Simulation summary

Task: estimate the r2SCAN+rVV10 result for CuC$_{4}$ONH$_{7}$Cl(100) surface (#12) (outermost layer O (out of CuC$_{2}$ONH$_{2}$), subsurface H (out of 3 H), C, CH$_{2}$, 2 H (out of 3 H), CuC$_{2}$NH$_{2}$ (out of CuC$_{2}$ONH$_{2}$) and 2 Cl, from the bulk band edges).
Answer: conduction band minimum below the vacuum level 2.5 eV

Q: What does r2SCAN meta-GGA give for Fe2CoZn (P4/mmm)?
A: The zinc electric field gradient (V$_{zz}$) is -0.04 ×10²¹ V/m², the asymmetry parameter η of the Zn EFG tensor is 0.00, the absolute value of eQV_zz/h at the zinc nucleus is 0.118 MHz and the highest ν$_{NQR}$(Zn) is 0.035 MHz.

Task: estimate the r2SCAN meta-GGA result for MgPd$_{2}$Zn$_{2}$ (#12).
Answer: elastic stiffness constant C$_{46}$ -22.3 GPa

Task: estimate the r2SCAN meta-GGA result for Zr$_{2}$PdAl$_{3}$ (#194).
Answer: unscreened free-carrier plasma energy ħω_p 3.40 eV, smallest principal value of unscreened ħω_p 2.92 eV, ħω of the lowest plasmon 16.85 eV, solar absorptance at zero transmittance 44 %, daylight transmittance of a 10 nm film 25 % and spectral width of the hyperbolic regime 0.00 eV